{"compound": "Sr₃CrN₄", "space_group": "Pnma", "method": "r²SCAN", "unit cell volume (Z = 4) [Å³]": 501.1}
{"compound": "Mg₃Cu₂Pb", "space_group": "P4/mmm", "method": "r2SCAN+SOC", "unit cell volume [Å³]": 112.0, "number of atoms in the cell": 6, "volume per atom [Å³]": 18.66}
{"compound": "In10Pb3Te3", "space_group": "P4/mmm", "method": "r2SCAN+rVV10", "unit cell volume (16 atoms) [Å³]": 463.2, "volume per atom [Å³]": 28.95}
{"compound": "Ni8GeSi7", "space_group": "Pm", "method": "PBE", "unit cell volume [Å³]": 198.5, "number of atoms in the cell": 16}
{"compound": "Ti₄AuGaC₂", "space_group": "P6̄m2", "method": "BEEF-vdW", "unit cell volume [Å³]": 111.9, "number of formula units Z": 1, "volume per atom [Å³]": 13.99}
{"compound": "CaY₅In₄", "space_group": "P4/mmm", "method": "r²SCAN", "unit cell volume (Z = 1) [Å³]": 287.7}
{"compound": "SrIrO₃", "space_group": "Imma", "method": "HSE06", "unit cell volume [Å³]": 242.9, "number of formula units Z": 4, "volume per atom [Å³]": 12.14}
{"compound": "RuCo2PtAl4", "space_group": "R-3m", "method": "MACE-MPA-0 (machine-learned potential)", "unit cell volume (hexagonal axes) [Å³]": 308.7, "number of atoms in the cell": 24}
{"compound": "hexagonal indium mononitride", "method": "PBEsol", "unit cell volume [Å³]": 61.59, "number of atoms in the cell": 4}
{"compound": "Fe3Pt2Ni5", "space_group": "P2/m", "method": "PBEsol", "unit cell volume [Å³]": 117.5, "number of formula units Z": 1, "volume per atom [Å³]": 11.75}
{"compound": "Ti₂VGeSi₅", "space_group": "C2", "method": "LDA", "unit cell volume [Å³]": 241.6, "number of formula units Z": 2}
{"compound": "SrGa2O4", "space_group": "P21", "method": "HSE06", "unit cell volume (28 atoms) [Å³]": 410.2}